First-principles data

Task: estimate the DFT (r2SCAN) result for tetragonal YHfZr4GeNbO16 in P-42m, #111.
Answer: unit cell volume 272.4 Å³ and number of atoms in the cell 24

Task: estimate the PET-OMat-S (machine-learned potential) result for orthorhombic GeSc2S2Te2 in Imm2, #44.
Answer: unit cell volume (Z = 2) 354.4 Å³

Task: estimate the PW91 result for triclinic Li2AsPSe4 in P1, #1.
Answer: unit cell volume (8 atoms) 177.8 Å³

Task: estimate the DFT (r2SCAN) result for orthorhombic NiSiP2 in Ima2, #46.
Answer: unit cell volume (32 atoms) 535.8 Å³